Calculated properties

monoclinic Ta$_{2}$Rb$_{3}$AsS$_{11}$ [Cc] / r2SCAN, corrected for spin-orbit coupling / energy of formation -0.99 eV per atom
orthorhombic SnPbZn$_{2}$Cs$_{4}$ [Amm2] / r2SCAN / energy of formation -0.24 eV per atom
orthorhombic Ga$_{2}$SrTe$_{4}$ [Cccm] / r2SCAN+rVV10 / energy of formation -0.88 eV per atom
orthorhombic ordered Sn$_{0.3}$Ge$_{0.4}$Si$_{0.3}$ [Imm2] / r2SCAN / energy of formation 0.10 eV per atom
Hf2PbC [P63/mmc] / r2SCAN / energy of formation -0.72 eV per atom
orthorhombic K$_{8}$Sb$_{2}$Po [Immm] / r2SCAN+rVV10 / energy of formation -0.69 eV per atom
monoclinic TlPHS$_{3}$ [C2/m] / r2SCAN / energy of formation -0.35 eV per atom
TlGeSbI₆ [P312] / SevenNet-0 (machine-learned potential) / energy of formation -0.58 eV per atom
Ag4TeO5 [I4/m] / r2SCAN / energy of formation -0.53 eV per atom
rock-salt YN [Fm-3m] / r2SCAN / energy of formation -1.96 eV per atom [experiment: formation enthalpy -71.5 kcal/mol (fcc, 298 K)]
Rb2ThAu6 [P-62m] / r2SCAN+rVV10 / energy of formation -0.09 eV per atom
rhombohedral SbInF$_{6}$ [R-3] / PET-MAD-S 1.6 (machine-learned potential) / energy of formation -2.57 eV per atom
monoclinic Ir$_{10}$ReMn [C2/m] / rev-vdW-DF2 (remark: doubtful: it includes the strain energy of another functional's geometry) / energy of formation -0.11 eV per atom
monoclinic BiTl$_{3}$Cs$_{2}$ [C2/c] / r2SCAN / energy of formation -0.28 eV per atom
ErMnCo4 [F-43m] / PBEsol / energy of formation -0.05 eV per atom
rhombohedral GaNa$_{3}$F$_{6}$ [R-3] / r2SCAN / energy of formation -3.01 eV per atom
monoclinic UZnF$_{6}$ [C2/m] / r2SCAN+U / energy of formation -3.42 eV per atom
rhombohedral Hf$_{6}$O [R-3] / r2SCAN / energy of formation -0.87 eV per atom
Ti2CoAl4 [Cm] / MS-PBEl (remark: doubtful: it includes the strain energy of another functional's geometry) / energy of formation -0.30 eV per atom
orthorhombic InZr$_{3}$S [Cmcm] / r2SCAN / energy of formation -0.96 eV per atom
monoclinic MoYN$_{3}$ [C2/c] / r2SCAN+rVV10 / energy of formation -1.15 eV per atom
monoclinic BaZrAs$_{2}$O$_{8}$ [C2/m] / r2SCAN+rVV10 / energy of formation -2.43 eV per atom
rhombohedral TiBi$_{3}$Ag$_{3}$S$_{8}$ [R-3m] / r2SCAN / energy of formation -0.53 eV per atom
orthorhombic Au$_{2}$MgSc$_{3}$ [Pmc2$_{1}$] / r2SCAN / energy of formation -0.67 eV per atom
rhombohedral AlTa$_{2}$C [R3m] / HSE06 (remark: doubtful: it includes the strain energy of another functional's geometry) / energy of formation -0.65 eV per atom
Cs₂Rb₃KH₆ [C2/m] / r2SCAN+rVV10 / energy of formation -0.28 eV per atom
K2ReCl2F4 [P-1] / r2SCAN+rVV10 / energy of formation -2.38 eV per atom
trigonal Sn$_{2}$SiSSe$_{5}$ [P3m1] / LDA / energy of formation -0.33 eV per atom
monoclinic ZrO$_{2}$ / vdW-DF2 / energy of formation -3.79 eV per atom [experiment: formation enthalpy -1100.6 kJ/mol (baddeleyite)]
tetragonal ZnAg$_{2}$SiO$_{4}$ [I-4] / MS0 (remark: doubtful: it includes the strain energy of another functional's geometry) / energy of formation -1.47 eV per atom
Hf$_{1.25}$Y$_{3.75}$Ge$_{4}$ [Pnma], random substitutional alloy / r2SCAN (remark: The cell didn't keep the structure that is given, since it was strained by 6%, so its values are those of a distorted form) / energy of formation -0.90 eV per atom
Cd2Mg6S5Te3 [P3m1] / PBEsol / energy of formation -0.97 eV per atom